r2SCAN gives AgZn4Ga (space group C2/c) a colour CIELAB (L*) of 92, a colour CIELAB (a*) of 0.00, a colour CIELAB (b*) of -1 and a colour CIELAB (C*) of 1.

r2SCAN predicts that TiPd9Al2 (space group P4/mmm) has a colour CIELAB (L*) of 85, a colour CIELAB (a*) of -2, a colour CIELAB (b*) of 5 and a colour CIELAB (C*) of 6.

r2SCAN+rVV10 gives Y6AuTe3S2 (space group C2/m) a colour CIELAB (L*) of 63, a colour CIELAB (a*) of 2, a colour CIELAB (b*) of 10 and a colour CIELAB (C*) of 11.

r2SCAN+rVV10 predicts that Y4Bi2PTe (space group P2/m) has a colour CIELAB (L*) of 65, a colour CIELAB (a*) of 3, a colour CIELAB (b*) of -5 and a colour CIELAB (C*) of 6.